Simulation summary

orthorhombic lanthanum scandium oxide in Pnma, conduction electrons by r2SCAN with spin–orbit coupling => maximum power factor divided by relaxation time at 300 K 5.2 ×10¹⁰ W/(m K² s), maximum power factor divided by relaxation time at 600 K 18 ×10¹⁰ W/(m K² s), maximum power factor divided by relaxation time at 900 K 28 ×10¹⁰ W/(m K² s)
ThSiS in I4/mmm, holes by r2SCAN with spin–orbit coupling (remark: The undoped crystal's own electrons and holes change the coefficient by 10 μV/K or more up to 10²¹ per cm³ at 300 K, up to 10²¹ at 600 K and up to 10²¹ at 900 K, and the second set's often at heavier doping and lower temperature too. Those values hang on the overlap, and on giving electrons and holes the same relaxation time. r2SCAN can close a real gap. HSE06 gives these bands no gap) => maximum power factor divided by relaxation time at 600 K 92 ×10¹⁰ W/(m K² s)
LiSmGe in P-62m, holes by HSE06 => maximum power factor divided by relaxation time at 600 K 27 ×10¹⁰ W/(m K² s), maximum power factor divided by relaxation time at 900 K 47 ×10¹⁰ W/(m K² s)
TlSe-type InGaTe2, hole carriers by HSE06 with spin–orbit coupling => maximum power factor divided by relaxation time at 300 K 5.4 ×10¹⁰ W/(m K² s), maximum power factor divided by relaxation time at 600 K 11 ×10¹⁰ W/(m K² s), maximum power factor divided by relaxation time at 900 K 15 ×10¹⁰ W/(m K² s)
BaAl(BO3)F2 in P-62c, holes by r2SCAN with spin–orbit coupling (remark: The holes are so heavy that they may hop rather than move in bands, which the calculation assumes) => maximum power factor divided by relaxation time at 300 K 22 ×10¹⁰ W/(m K² s), maximum power factor divided by relaxation time at 600 K 24 ×10¹⁰ W/(m K² s), maximum power factor divided by relaxation time at 900 K 22 ×10¹⁰ W/(m K² s)
Cs2PtH4 in P42/mnm, hole carriers by HSE06 with spin–orbit coupling (remark: The holes are so heavy that they may hop rather than move in bands, which the calculation assumes) => maximum power factor divided by relaxation time at 300 K 5.5 ×10¹⁰ W/(m K² s), maximum power factor divided by relaxation time at 600 K 4.4 ×10¹⁰ W/(m K² s), maximum power factor divided by relaxation time at 900 K 3.3 ×10¹⁰ W/(m K² s)
κ-Ga2O3 in Pna21, electrons by HSE06 with spin–orbit coupling => maximum power factor divided by relaxation time at 300 K 2.1 ×10¹⁰ W/(m K² s), maximum power factor divided by relaxation time at 600 K 6.0 ×10¹⁰ W/(m K² s), maximum power factor divided by relaxation time at 900 K 11 ×10¹⁰ W/(m K² s)
2H beta-cuprous thiocyanate, hole carriers by r2SCAN with spin–orbit coupling => maximum power factor divided by relaxation time at 300 K 8.4 ×10¹⁰ W/(m K² s), maximum power factor divided by relaxation time at 600 K 24 ×10¹⁰ W/(m K² s), maximum power factor divided by relaxation time at 900 K 40 ×10¹⁰ W/(m K² s)
pyrochlore yttrium dititanate, hole carriers by r2SCAN with spin–orbit coupling => maximum power factor divided by relaxation time at 300 K 37 ×10¹⁰ W/(m K² s), maximum power factor divided by relaxation time at 600 K 56 ×10¹⁰ W/(m K² s), maximum power factor divided by relaxation time at 900 K 55 ×10¹⁰ W/(m K² s)
stillwellite-type barium borophosphate, hole carriers by r2SCAN with spin–orbit coupling => maximum power factor divided by relaxation time at 300 K 8.5 ×10¹⁰ W/(m K² s), maximum power factor divided by relaxation time at 600 K 12 ×10¹⁰ W/(m K² s), maximum power factor divided by relaxation time at 900 K 12 ×10¹⁰ W/(m K² s)
Cu2CdSiTeSe3 in Cm, conduction electrons by HSE06 with spin–orbit coupling => maximum power factor divided by relaxation time at 300 K 2.2 ×10¹⁰ W/(m K² s), maximum power factor divided by relaxation time at 600 K 8.4 ×10¹⁰ W/(m K² s), maximum power factor divided by relaxation time at 900 K 18 ×10¹⁰ W/(m K² s)
Ge2TeS2 in Cc, conduction electrons by HSE06 with spin–orbit coupling => maximum power factor divided by relaxation time at 300 K 12 ×10¹⁰ W/(m K² s), maximum power factor divided by relaxation time at 600 K 28 ×10¹⁰ W/(m K² s), maximum power factor divided by relaxation time at 900 K 38 ×10¹⁰ W/(m K² s)
CaMg2(SO4)3 in P63/m, electrons by r2SCAN with spin–orbit coupling => maximum power factor divided by relaxation time at 300 K 3.3 ×10¹⁰ W/(m K² s), maximum power factor divided by relaxation time at 600 K 8.5 ×10¹⁰ W/(m K² s), maximum power factor divided by relaxation time at 900 K 13 ×10¹⁰ W/(m K² s)
Ag5(PO4)Se in P4/nmm, hole carriers by HSE06 with spin–orbit coupling => maximum PF/τ at 300 K with a Seebeck coefficient of at least 100 μV/K in magnitude 15 ×10¹⁰ W/(m K² s)
Ga2SnO4 in Ama2, holes by HSE06 with spin–orbit coupling => maximum power factor divided by relaxation time at 300 K 18 ×10¹⁰ W/(m K² s), maximum power factor divided by relaxation time at 600 K 25 ×10¹⁰ W/(m K² s), maximum power factor divided by relaxation time at 900 K 28 ×10¹⁰ W/(m K² s)
Ga2SbS4 in P4/nnc, electrons by r2SCAN with spin–orbit coupling => maximum power factor divided by relaxation time at 300 K 7.1 ×10¹⁰ W/(m K² s), maximum power factor divided by relaxation time at 600 K 8.5 ×10¹⁰ W/(m K² s), maximum power factor divided by relaxation time at 900 K 8.2 ×10¹⁰ W/(m K² s)
PbSO3 in P21/m, electrons by r2SCAN with spin–orbit coupling => maximum PF/τ at 300 K with a Seebeck coefficient of at least 100 μV/K in magnitude 12 ×10¹⁰ W/(m K² s)
PrSF in P4/nmm, hole carriers by r2SCAN with spin–orbit coupling => maximum PF/τ at 300 K with a Seebeck coefficient of at least 100 μV/K in magnitude 9.5 ×10¹⁰ W/(m K² s)
BaSr2As4 in Fdd2, hole carriers by r2SCAN with spin–orbit coupling (remark: The undoped crystal's own electrons and holes change the coefficient by 10 μV/K or more up to 10¹⁸ per cm³ at 600 K and up to 10¹⁹ at 900 K, and the second set's often at heavier doping and lower temperature too. Those values, of which some even have their sign reversed, hang on the gap, and on giving electrons and holes the same relaxation time. r2SCAN usually makes a gap too narrow. HSE06 gives these bands a gap of 1.11 eV) => maximum power factor divided by relaxation time at 300 K 12 ×10¹⁰ W/(m K² s), maximum power factor divided by relaxation time at 600 K 19 ×10¹⁰ W/(m K² s), maximum power factor divided by relaxation time at 900 K 22 ×10¹⁰ W/(m K² s)
hexagonal SrNiO3 in P63/mmc, electrons by HSE06 with spin–orbit coupling => maximum power factor divided by relaxation time at 300 K 26 ×10¹⁰ W/(m K² s), maximum power factor divided by relaxation time at 600 K 47 ×10¹⁰ W/(m K² s), maximum power factor divided by relaxation time at 900 K 53 ×10¹⁰ W/(m K² s)
BiCuO2 in C2/m, conduction electrons by r2SCAN with spin–orbit coupling (remark: The undoped crystal's own electrons and holes change the coefficient by 10 μV/K or more up to 10¹⁸ per cm³ at 900 K, and the second set's often at heavier doping and lower temperature too. Those values hang on the gap, and on giving electrons and holes the same relaxation time. r2SCAN usually makes a gap too narrow. HSE06 gives these bands a gap of 1.86 eV) => maximum power factor divided by relaxation time at 300 K 2.7 ×10¹⁰ W/(m K² s), maximum power factor divided by relaxation time at 600 K 7.3 ×10¹⁰ W/(m K² s), maximum power factor divided by relaxation time at 900 K 13 ×10¹⁰ W/(m K² s)
BaCaMgSb2 in Cmc21, hole carriers by HSE06 with spin–orbit coupling => maximum power factor divided by relaxation time at 300 K 2.5 ×10¹⁰ W/(m K² s), maximum power factor divided by relaxation time at 600 K 7.5 ×10¹⁰ W/(m K² s), maximum power factor divided by relaxation time at 900 K 15 ×10¹⁰ W/(m K² s)
Tl2CdGeTe4 in I-42m, hole carriers by r2SCAN with spin–orbit coupling (remark: The undoped crystal's own electrons and holes change the coefficient by 10 μV/K or more up to 10¹⁹ per cm³ at 600 K and up to 10¹⁹ at 900 K, and the second set's often at heavier doping and lower temperature too. Those values, of which some even have their sign reversed, hang on the gap, and on giving electrons and holes the same relaxation time. r2SCAN usually makes a gap too narrow. HSE06 gives these bands a gap of 0.59 eV) => maximum power factor divided by relaxation time at 300 K 3.9 ×10¹⁰ W/(m K² s), maximum power factor divided by relaxation time at 600 K 11 ×10¹⁰ W/(m K² s), maximum power factor divided by relaxation time at 900 K 18 ×10¹⁰ W/(m K² s)
α-NaFeO2-type SrHfN2 in R-3m, electrons by r2SCAN with spin–orbit coupling (remark: The undoped crystal's own electrons and holes change the coefficient by 10 μV/K or more up to 10¹⁸ per cm³ at 600 K and up to 10¹⁹ at 900 K, and the second set's often at heavier doping and lower temperature too. Those values hang on the gap, and on giving electrons and holes the same relaxation time. r2SCAN usually makes a gap too narrow. HSE06 gives these bands a gap of 1.13 eV) => maximum power factor divided by relaxation time at 300 K 9.6 ×10¹⁰ W/(m K² s), maximum power factor divided by relaxation time at 600 K 26 ×10¹⁰ W/(m K² s), maximum power factor divided by relaxation time at 900 K 47 ×10¹⁰ W/(m K² s)
SrY2S4 in Cmcm, hole carriers by HSE06 with spin–orbit coupling => maximum power factor divided by relaxation time at 600 K 15 ×10¹⁰ W/(m K² s)
SiO2 (silicon(IV) oxide) in Cc, hole carriers by HSE06 with spin–orbit coupling => maximum power factor divided by relaxation time at 300 K 20 ×10¹⁰ W/(m K² s), maximum power factor divided by relaxation time at 600 K 31 ×10¹⁰ W/(m K² s), maximum power factor divided by relaxation time at 900 K 34 ×10¹⁰ W/(m K² s)
Nb3TeCl7 in P-3m1, hole carriers by r2SCAN with spin–orbit coupling (remark: The undoped crystal's own electrons and holes change the coefficient by 10 μV/K or more up to 10¹⁸ per cm³ at 600 K and up to 10²⁰ at 900 K, and the second set's often at heavier doping and lower temperature too. Those values, of which some even have their sign reversed, hang on the gap, and on giving electrons and holes the same relaxation time. r2SCAN usually makes a gap too narrow. HSE06 gives these bands a gap of 1.57 eV; The holes are so heavy that they may hop rather than move in bands, which the calculation assumes) => maximum power factor divided by relaxation time at 300 K 5.1 ×10¹⁰ W/(m K² s), maximum power factor divided by relaxation time at 600 K 4.7 ×10¹⁰ W/(m K² s), maximum power factor divided by relaxation time at 900 K 4.0 ×10¹⁰ W/(m K² s)
Sc2TeSe2 in Immm, hole carriers by r2SCAN with spin–orbit coupling (remark: The undoped crystal's own electrons and holes change the coefficient by 10 μV/K or more up to 10¹⁸ per cm³ at 900 K, and the second set's often at heavier doping and lower temperature too. Those values hang on the gap, and on giving electrons and holes the same relaxation time. r2SCAN usually makes a gap too narrow. HSE06 gives these bands a gap of 1.16 eV) => maximum power factor divided by relaxation time at 300 K 8.0 ×10¹⁰ W/(m K² s), maximum power factor divided by relaxation time at 600 K 22 ×10¹⁰ W/(m K² s), maximum power factor divided by relaxation time at 900 K 36 ×10¹⁰ W/(m K² s)
YPSe4 in P-1, hole carriers by r2SCAN with spin–orbit coupling => maximum power factor divided by relaxation time at 300 K 13 ×10¹⁰ W/(m K² s), maximum power factor divided by relaxation time at 600 K 20 ×10¹⁰ W/(m K² s), maximum power factor divided by relaxation time at 900 K 25 ×10¹⁰ W/(m K² s)
SrMg(SO4)2 in R-3, conduction electrons by HSE06 with spin–orbit coupling => maximum PF/τ at 900 K with a Seebeck coefficient of at least 100 μV/K in magnitude 15 ×10¹⁰ W/(m K² s)
AgCd2InSe4 in I-42m, hole carriers by HSE06 with spin–orbit coupling => maximum power factor divided by relaxation time at 300 K 6.7 ×10¹⁰ W/(m K² s), maximum power factor divided by relaxation time at 600 K 24 ×10¹⁰ W/(m K² s), maximum power factor divided by relaxation time at 900 K 44 ×10¹⁰ W/(m K² s)
HoRh3C in Pm-3m, electrons by HSE06 => maximum power factor divided by relaxation time at 300 K 1.4 ×10¹⁰ W/(m K² s), maximum power factor divided by relaxation time at 600 K 4.2 ×10¹⁰ W/(m K² s), maximum power factor divided by relaxation time at 900 K 3.5 ×10¹⁰ W/(m K² s)